Simulation summary

Formula	Symmetry	Theory	Remark	Result
AuTh3C	No. 63	DFT (r2SCAN)	-	total magnetic moment 0.00 μB per formula unit
Bi2SbTe5	No. 164	r²SCAN+rVV10	-	total spin moment 0.00 μB per formula unit
Zn2Ag2F7	No. 2	DFT (r2SCAN)	-	magnetic moment per formula unit 1.00 μB
TiCr2Ag9	P4/mmm	hybrid DFT (HSE06)	another spin order may be lower	net moment per formula unit 11.76 μB
WVS4	P-3m1	DFT (r2SCAN)	another spin order may be lower	net magnetic moment 0.92 μB per formula unit
VCo4	I4/m	DFT (r2SCAN)	-	magnetic moment 5.72 μB per formula unit
Ir5Tl3Te10	No. 12	DFT (r2SCAN)	-	total magnetic moment per formula unit 0.00 μB
PbSrKr2F6	No. 225	DFT (r2SCAN)	-	net moment 0.00 μB per formula unit